Simulation summary

r²SCAN+rVV10 with HSE06 band edges gives Pt(111) on BN(110) (zinc blende structure) an n-type Schottky barrier height of 3.05 eV.

hybrid DFT (HSE06) predicts that rhombohedral LuLiS2 (R-3m) (remark: doubtful: it includes the strain energy of another functional's geometry) has a heat of formation of -2.01 eV per atom.

MACE-MPA-0 (machine-learned potential) predicts that tetragonal Ga3LiAs2Se2 (P-4m2) has a Hill-averaged shear modulus GH of 23.11 GPa, a Hill-averaged Young's modulus of 59.03 GPa, an elastic constant C11 of 92.64 GPa, an elastic constant C12 of 15.35 GPa, an elastic constant C13 of 33.09 GPa and an elastic constant C33 of 53.82 GPa.

DFT (r2SCAN) gives orthorhombic WVNbTa (Pmmm) a N(EF) of 0.74 per eV per atom.

PET-MAD-S 1.6 (machine-learned potential) gives rhombohedral In2CdSiO6 (R-3) a minimum optical phonon frequency ω_min at the Γ point (imaginary modes negative) of 102.3 cm⁻¹, an orientation-averaged phonon thermal conductivity at 300 K of 6.785 W m-1 K-1, a phonon thermal conductivity perpendicular to the c-axis at 300 K of 6.293 W m-1 K-1, a c-axis phonon thermal conductivity κph at T = 300 K of 7.770 W m-1 K-1 and a κl,avg (300 K, no isotope scattering) of 6.816 W m-1 K-1.

DFT (r2SCAN) gives the (001) facet of tetragonal Mn2NdSi2 (I4/mmm) (terminated by a half layer of Nd, with Si beneath) a mean of the two principal surface stresses (tension positive) of 1.2 N/m.

the Bethe-Salpeter equation (on r²SCAN's bands) gives scheelite-type calcium selenate a S1 exciton binding energy (BSE) of 1.482 eV, an E(S1) − E(T1) of 535.3 meV, a lowest bright exciton oscillator strength for optimally polarised light of 0.6 per nm³, a first bright exciton's total oscillator strength of 0.38 per nm³, an energy spacing from the lowest singlet exciton (S1) to the first nondark one of 145 meV and an energy separation from S1 to the first bright excitonic state of 145 meV.

r²SCAN+rVV10 with HSE06 band edges gives P63mc ZnS(10-10) [4H polytype] on P-3m1 Tm2O2S(0001) (remark: 4f levels left out) a valence band offset Ev(ZnS) − Ev(Tm2O2S) of 0.243 eV and a conduction band offset Ec(ZnS) − Ec(Tm2O2S) of -0.447 eV.

DFT (r2SCAN) predicts that chalcocyanite (cupric sulfate) has a one-dimensional rms displacement of Cu atoms at 298 K of 0.095 Å, a one-dimensional rms displacement of S atoms at 298 K of 0.076 Å and a one-dimensional rms displacement of O atoms at 298 K of 0.102 Å.

DFT-PBEsol predicts that hexagonal RhPt5 (P-62m) has an elastic constant C44 of 32.98 GPa, a ħω_p (directional average) of 6.583 eV, a Drude ħω_p (c-axis component) of 5.880 eV, an orientationally averaged ρλ figure of merit of 4.679 10⁻¹⁶ Ω m², a basal-plane resistivity scaling figure of merit (ρ0λ) of 4.368 10⁻¹⁶ Ω m² and a c-axis resistivity–mean free path product of 5.454 10⁻¹⁶ Ω m².

DFT (r2SCAN) gives tetragonal PdCo2 (I4/mmm) a R(450 nm) of 57 %, a R(550 nm) of 65 %, a R(633 nm) of 68 % and a R(650 nm) of 68 %.

r²SCAN with HSE06 band edges gives c-BN (110) contacted by K (remark: this method failed its lab check) an n-type Schottky barrier height of 1.29 eV and a p-type Schottky barrier height of 4.49 eV.

MACE-MPA-0 (machine-learned potential) gives monoclinic PdNaCsO2 (C2/m) a cell volume per atom of 20.7 Å^3/atom.

r²SCAN+U ΔSCF, scaled to measurement predicts that Y3Si6N11 (P4bm) has an estimated lowest 4f→5d absorption energy of Ce³⁺ of 2.43 eV.

DFT (r2SCAN) predicts that FeGa2Al6 (P-62m) has a cell volume per atom of 15.4 Å^3/atom.

r²SCAN+rVV10 predicts that the (102) facet of tetragonal TaCu2AgTe4 (P-42m) has a specific surface energy of 0.64 J m⁻².

DFT (r2SCAN) gives Sc2Pt2GaGe3 (Cm) a bare conduction-electron plasma energy Ep of 3.32 eV, a minimum Drude plasma frequency over polarization directions of 2.46 eV, an energy of the lowest plasmon mode of 17.35 eV, a solar absorptance at zero transmittance of 46 %, a visible transmittance T_vis at a film thickness of 10 nm of 20 % and a width of the energy range where the principal components of Re ε differ in sign of 0.00 eV.

r²SCAN+U gives monoclinic VLiF4 (P2/c) a b-axis electron effective mass of 7.7 m₀ and an effective electron mass at 2° to the ab-plane normal of 9.6 m₀.

r²SCAN+rVV10 predicts that trigonal SbSe (P-3m1) has a bulk modulus B0 of 34 GPa.

r²SCAN+rVV10 predicts that orthorhombic Mg2SiTe4 (Pnma) has a theoretical smallest direct band-gap energy Eg,dir of 1.23 eV and a theoretical Eg^SOC of 1.12 eV.

r²SCAN with HSE06 band edges predicts that Se on As's site in Ba3As2P4O16 (C2/c) (remark: further charges may be stable) has a (1+/1−) charge transition level above the VBM of 2.64 eV and a (1+/1−) charge transition level below the CBM of 3.53 eV.

DFT (r2SCAN) predicts that orthorhombic PtPd2MgO6 (Cmmm) has an RMS atomic displacement (Pt, a axis, 298 K) of 0.051 Å, a b-axis RMS displacement of Pt at 298 K of 0.049 Å, a square root of the c-axis mean-square displacement (MSD) of Pt at 298 K of 0.062 Å, an RMS atomic displacement (O, a axis, 298 K) of 0.068 Å, a b-axis RMS displacement of O at 298 K of 0.068 Å and a square root of the c-axis mean-square displacement (MSD) of O at 298 K of 0.072 Å.

DFT (r2SCAN) predicts that trigonal GaZn2Sc3 (P-3m1) has a Sc 3d projected DOS at the Fermi level (states/eV per Sc atom) of 1.21, a Zn 3d projected DOS at the Fermi level (states/eV per Zn atom) of 0.022, a Ga 4s projected DOS at the Fermi level (states/eV per Ga atom) of 0.012 and a Ga 4p projected DOS at the Fermi level (states/eV per Ga atom) of 0.20.

r²SCAN+rVV10 gives PaOBr (C2/m) a total magnetic moment per atom of 0.00 μ_B/atom.